Simulation summary

Compound, Theory, Result
MgAl2O4 (100) covered by PbZrO3 (001), r2SCAN+rVV10, shortest distance across the interface 1.89 Å
"InP (100) covered by CdSnAs2 (100), lattice match 2", r2SCAN+rVV10, minimum film–substrate interatomic distance 2.51 Å
Pnma NiGe(011) on Cmc21 Si2N2O(110), r2SCAN+rVV10, shortest distance across the interface 1.88 Å; interface dipole barrier -0.39 eV
P6/mmm ScB2(10-11) on Fm-3m RbI(110), r2SCAN+rVV10, shortest distance across the interface 2.95 Å; interface dipole barrier 1.31 eV